First-principles data

Crystal	Space group	Case	Theory	Result	experiment
orthorhombic GaCo2Ti2	Immm, #71	-	r2SCAN	modulus of rigidity (G) 56.8 GPa; Young's modulus E 153 GPa; Poisson's ratio (μ) 0.35; volumetric mass density 6.97 g cm⁻³; bulk modulus (K) 171 GPa; universal anisotropic index 1.5	-
hexagonal Pt3B	P6_322, #182	-	r2SCAN	modulus of rigidity (G) 34 GPa; Young's modulus E 96 GPa	-
ZrRh	Pm-3m	-	r2SCAN	modulus of rigidity (G) 21.9 GPa; Young's modulus E 63.1 GPa; Poisson's ratio (μ) 0.44; volumetric mass density 9.13 g cm⁻³; bulk modulus (K) 175 GPa; universal anisotropic index 3.9	-
rhombohedral CuGeAsSe	R3m, #160	-	r2SCAN+rVV10	modulus of rigidity (G) 31 GPa; Young's modulus E 82 GPa	-
cubic SnPtPdSc	F-43m, #216	-	r2SCAN	modulus of rigidity (G) 31.0 GPa; Young's modulus E 87.0 GPa; Poisson's ratio (μ) 0.40; volumetric mass density 11 g cm⁻³; bulk modulus (K) 150 GPa; universal anisotropic index 4.8	-
tetragonal RhNiYSi2	I-4m2, #119	-	r2SCAN	modulus of rigidity (G) 80.0 GPa; Young's modulus E 204 GPa; Poisson's ratio (μ) 0.28; volumetric mass density 6.55 g cm⁻³; bulk modulus (K) 152 GPa; universal anisotropic index 0.17	-
rhombohedral Ti3HfCN3	R3m, #160	-	r2SCAN	modulus of rigidity (G) 191 GPa; Young's modulus E 464 GPa	-
monoclinic TiZr3Mg	C2/m, #12	-	r2SCAN	modulus of rigidity (G) 38.8 GPa; Young's modulus E 100 GPa; Poisson's ratio (μ) 0.29; volumetric mass density 5.25 g cm⁻³; bulk modulus (K) 81.0 GPa; universal anisotropic index 0.07	-
rhombohedral ZrSc2N2	R-3m, #166	-	r2SCAN	modulus of rigidity (G) 61.9 GPa; Young's modulus E 162 GPa; Poisson's ratio (μ) 0.30; volumetric mass density 4.80 g cm⁻³; bulk modulus (K) 136 GPa; universal anisotropic index 4.8	-
hexagonal Zn5Au	P-62m, #189	-	r2SCAN	modulus of rigidity (G) 55.2 GPa; Young's modulus E 142 GPa; Poisson's ratio (μ) 0.29; volumetric mass density 9.99 g cm⁻³; bulk modulus (K) 112 GPa; universal anisotropic index 0.09	-
Ge31TcTe8Se24	R3m	-	r2SCAN+rVV10	modulus of rigidity (G) 24 GPa; Young's modulus E 59 GPa	-
rhombohedral Sc2ThLaSb4	R-3m, #166	-	r2SCAN	modulus of rigidity (G) 38 GPa; Young's modulus E 95 GPa	-
monoclinic Ga3Ta2	C2/m, #12	-	r2SCAN	modulus of rigidity (G) 82.3 GPa; Young's modulus E 209 GPa; Poisson's ratio (μ) 0.27; volumetric mass density 11.7 g cm⁻³; bulk modulus (K) 151 GPa; universal anisotropic index 0.59	-
Co4NiGa5	P4/mmm	-	r2SCAN	modulus of rigidity (G) 83.6 GPa; Young's modulus E 217 GPa; Poisson's ratio (μ) 0.30; volumetric mass density 9.09 g cm⁻³; bulk modulus (K) 181 GPa; universal anisotropic index 0.83	-
tetragonal Cd2Sr3Li5	P4/mbm, #127	-	r2SCAN+rVV10	modulus of rigidity (G) 9 GPa; Young's modulus E 23 GPa	-
Ag3BiS3	R3c	-	r2SCAN	modulus of rigidity (G) 10.0 GPa; Young's modulus E 27.2 GPa; Poisson's ratio (μ) 0.36; volumetric mass density 6.54 g cm⁻³; bulk modulus (K) 30.6 GPa; universal anisotropic index 0.49	-
triclinic NaC10NF14	P-1, #2	-	r2SCAN	modulus of rigidity (G) 4 GPa; Young's modulus E 10 GPa	-
La3GaSe6	Cmc21	-	r2SCAN	modulus of rigidity (G) 21 GPa; Young's modulus E 55 GPa	-
monoclinic MnNaF4	P2_1/c, #14	-	r2SCAN+U	modulus of rigidity (G) 25.6 GPa; Young's modulus E 66.4 GPa; Poisson's ratio (μ) 0.30; volumetric mass density 3.32 g cm⁻³; bulk modulus (K) 53.9 GPa; universal anisotropic index 2.3	-
SrAu3Sn2	C2/m	-	r2SCAN	modulus of rigidity (G) 15.9 GPa; Young's modulus E 44.4 GPa; Poisson's ratio (μ) 0.40; volumetric mass density 10.9 g cm⁻³; bulk modulus (K) 70.2 GPa	-
cubic InIr6HfB	F-43m, #216	-	PBEsol	modulus of rigidity (G) 142 GPa; Young's modulus E 366 GPa	-
orthorhombic Ca2PN3	Cmce, #64	-	r2SCAN	modulus of rigidity (G) 76.7 GPa; Young's modulus E 192 GPa; Poisson's ratio (μ) 0.25; volumetric mass density 3.38 g cm⁻³; bulk modulus (K) 129 GPa; universal anisotropic index 0.80	-
Pd	Fm-3m	no spin	r2SCAN	modulus of rigidity (G) 40.9 GPa; Young's modulus E 114 GPa	Pd (Fm-3m): shear modulus 43 GPa (polycrystal, coarse-grained, fully dense); Pd (fcc, Fm-3m): Young's modulus 115 GPa (293 K, static)
monoclinic C14H10O6U	C2/m, #12	-	r2SCAN+rVV10	modulus of rigidity (G) 7.3 GPa; Young's modulus E 19.1 GPa; Poisson's ratio (μ) 0.31; volumetric mass density 2.60 g cm⁻³; bulk modulus (K) 12.7 GPa; universal anisotropic index 6.2	-